compound & space group & theory & remark & result \\
\hline
tetragonal DyMn2Si2 & I4/mmm, No. 139 & LDA+U & doubtful: the cell isn't fully relaxed; other calculations of this phase find no net moment & net moment per formula unit 7.58 μB \\
MgAg$_2$GeTe$_4$ & I-42m & r2SCAN+rVV10 & - & total magnetic moment per formula unit 0.00 μB \\
MnCoSn2 & Fm-3m & WC & not the ground state & total magnetic moment 2.69 μB/formula unit \\
CsCl-type RuZr & - & r²SCAN & - & total spin moment 0.00 μB per formula unit \\
V$_3$MgSi$_2$O$_8$ & R-3m & r²SCAN & - & net moment per formula unit 0.00 μB \\
trigonal NHF6 & P3m1, No. 156 & r2SCAN+rVV10 & - & net magnetic moment 0.00 μB per formula unit \\
MoO$_2$ & C2/m & GGA-PBEsol & - & total spin moment 1.91 μB per formula unit \\
MgSc$_2$Ge$_2$ & P4/mbm & GGA-PBEsol & - & magnetic moment 0.00 μB/formula unit \\
Fe$_2$Y & Fd-3m & r2SCAN+SOC & - & magnetic moment per formula unit 3.63 μB \\
PdGaGeIrTe$_2$ & P2$_1$/c & r2SCAN+rVV10 & - & total magnetic moment 0.00 μB/formula unit \\
Li2BeF4 & Pnma & r2SCAN+rVV10 & - & magnetic moment per formula unit 0.00 μB \\
LaSiTe3 & P21/c & r2SCAN+rVV10 & - & net magnetic moment 0.00 μB/formula unit \\
cubic Ho7FeNi8Sb8 & F-43m, No. 216 & r²SCAN & 4f moments left out & net moment 0.00 μB/formula unit \\
ScCo & Pm-3m & r2SCAN+rVV10 & - & total spin moment 0.25 μB per formula unit \\
RuTaSi & Ima2 & r²SCAN & - & net moment per formula unit 0.00 μB \\
LiCo2GaO4 & I-42m & r²SCAN & not the ground state & net magnetic moment 6.0 μB per formula unit \\